TaFeSi [P21/m]
functional: r2SCAN
convex hull distance ΔE_hull: 13 meV atom⁻¹
cohesive energy E_c: 6.28 eV per atom
DOS at the Fermi level: 0.51 per eV per atom
unrenormalized Sommerfeld coefficient γ_0: 3.60 mJ/(mol K²)
crystal density: 10.78 g/cc
formation enthalpy with spin-orbit coupling: -0.515 eV per atom

ScSbSe [P4/nmm]
functional: r2SCAN
convex hull distance ΔE_hull: 103 meV atom⁻¹
cohesive energy E_c: 4.27 eV per atom
DOS at the Fermi level: 0.40 per eV per atom
unrenormalized Sommerfeld coefficient γ_0: 2.85 mJ/(mol K²)
crystal density: 5.58 g/cc
formation enthalpy with spin-orbit coupling: -1.239 eV per atom

Ti3MnNi2Ga3 [P-62m]
functional: r2SCAN
convex hull distance ΔE_hull: 145 meV atom⁻¹
cohesive energy E_c: 4.27 eV per atom
DOS at the Fermi level: 0.62 per eV per atom
unrenormalized Sommerfeld coefficient γ_0: 13.05 mJ/(mol K²)
crystal density: 7.05 g/cc

Zr3Pd2CuZn3 [P-62m]
functional: r2SCAN
convex hull distance ΔE_hull: 1 meV atom⁻¹
cohesive energy E_c: 4.23 eV per atom
DOS at the Fermi level: 0.64 per eV per atom
unrenormalized Sommerfeld coefficient γ_0: 13.59 mJ/(mol K²)
crystal density: 8.16 g/cc

CeB2C [R-3m]
functional: r2SCAN
convex hull distance ΔE_hull: 0.0 meV atom⁻¹
cohesive energy E_c: 6.59 eV per atom
DOS at the Fermi level: 0.54 per eV per atom
unrenormalized Sommerfeld coefficient γ_0: 5.04 mJ/(mol K²)
crystal density: 6.06 g/cc

Cu9Au2Zn [P4/mmm]
functional: r2SCAN
convex hull distance ΔE_hull: 9 meV atom⁻¹
cohesive energy E_c: 3.66 eV per atom
DOS at the Fermi level: 0.28 per eV per atom
unrenormalized Sommerfeld coefficient γ_0: 8.0 mJ/(mol K²)
crystal density: 11.26 g/cc
formation enthalpy with spin-orbit coupling: -0.054 eV per atom

Ni5Si [Amm2]
functional: r2SCAN
convex hull distance ΔE_hull: 107 meV atom⁻¹
cohesive energy E_c: 4.84 eV per atom
DOS at the Fermi level: 1.01 per eV per atom
unrenormalized Sommerfeld coefficient γ_0: 14.28 mJ/(mol K²)
crystal density: 8.47 g/cc

CoRu2Ir3 [P21/m]
functional: r2SCAN
convex hull distance ΔE_hull: 68 meV atom⁻¹
cohesive energy E_c: 6.42 eV per atom
DOS at the Fermi level: 0.81 per eV per atom
unrenormalized Sommerfeld coefficient γ_0: 11.46 mJ/(mol K²)
crystal density: 17.21 g/cc
formation enthalpy with spin-orbit coupling: 0.021 eV per atom

Mn2FeSe4 [C2/m]
functional: r2SCAN
convex hull distance ΔE_hull: 36 meV atom⁻¹
cohesive energy E_c: 3.70 eV per atom
DOS at the Fermi level: 0.29 per eV per atom
unrenormalized Sommerfeld coefficient γ_0: 4.83 mJ/(mol K²)
crystal density: 5.74 g/cc

Y3Co3Ru [Cmcm]
functional: r2SCAN
convex hull distance ΔE_hull: 63 meV atom⁻¹
cohesive energy E_c: 4.85 eV per atom
DOS at the Fermi level: 0.62 per eV per atom
unrenormalized Sommerfeld coefficient γ_0: 10.22 mJ/(mol K²)
crystal density: 6.78 g/cc

Ba2CaAu4Ga3 [P-4m2]
functional: r2SCAN
convex hull distance ΔE_hull: 89 meV atom⁻¹
cohesive energy E_c: 3.49 eV per atom
DOS at the Fermi level: 0.55 per eV per atom
unrenormalized Sommerfeld coefficient γ_0: 12.9 mJ/(mol K²)
crystal density: 8.87 g/cc
formation enthalpy with spin-orbit coupling: -0.660 eV per atom

Sr2Ir2Ga [C2/c]
functional: r2SCAN
convex hull distance ΔE_hull: 7 meV atom⁻¹
cohesive energy E_c: 4.64 eV per atom
DOS at the Fermi level: 0.47 per eV per atom
unrenormalized Sommerfeld coefficient γ_0: 5.50 mJ/(mol K²)
crystal density: 9.08 g/cc
formation enthalpy with spin-orbit coupling: -0.480 eV per atom

RaIr2As2 [I4/mmm]
functional: r2SCAN
convex hull distance ΔE_hull: 0.0 meV atom⁻¹
cohesive energy E_c: 4.98 eV per atom
DOS at the Fermi level: 0.53 per eV per atom
unrenormalized Sommerfeld coefficient γ_0: 6.20 mJ/(mol K²)
crystal density: 11.33 g/cc
formation enthalpy with spin-orbit coupling: -0.671 eV per atom

Sr2Cu2O5 [Pbam]
functional: r2SCAN
convex hull distance ΔE_hull: 55 meV atom⁻¹
cohesive energy E_c: 4.61 eV per atom
DOS at the Fermi level: 0.24 per eV per atom
unrenormalized Sommerfeld coefficient γ_0: 4.95 mJ/(mol K²)
crystal density: 5.75 g/cc

CuAgAuZn [I-4m2]
functional: r2SCAN
convex hull distance ΔE_hull: 39 meV atom⁻¹
cohesive energy E_c: 3.00 eV per atom
DOS at the Fermi level: 0.27 per eV per atom
unrenormalized Sommerfeld coefficient γ_0: 2.52 mJ/(mol K²)
crystal density: 12.04 g/cc
formation enthalpy with spin-orbit coupling: -0.095 eV per atom

Ni2InGa2 [P-3m1]
functional: r2SCAN
convex hull distance ΔE_hull: 69 meV atom⁻¹
cohesive energy E_c: 3.77 eV per atom
DOS at the Fermi level: 0.30 per eV per atom
unrenormalized Sommerfeld coefficient γ_0: 3.55 mJ/(mol K²)
crystal density: 8.17 g/cc